Computed values

tetragonal PbTiO3 [P4mm], Pb migration by the vacancy mechanism, charge: 2, path: the easiest that leads in all three directions
functional: r2SCAN on a learned potential's paths
Em (3D): 4.99 eV

zinc-blende CdSe, Se diffusing interstitially, path: the easiest that leads in all three directions
functional: r2SCAN+rVV10 on a learned potential's paths
Em (3D): 0.23 eV

BaTe2 [#140], Ba diffusing interstitially, ion charge: 2, path: the easiest that leads in all three directions
functional: r2SCAN+rVV10 on a learned potential's paths
Em (3D): 1.01 eV

In6IrO12 [#148], O vacancy migration, ion charge: -2, path: the easiest that leads in all three directions
functional: r2SCAN on a learned potential's paths
Em (3D): 1.26 eV

paramontroseite VO2, O vacancy migration, ion charge: -2, path: the easiest that leads in all three directions
functional: r2SCAN+U on a learned potential's paths
Em (3D): 1.81 eV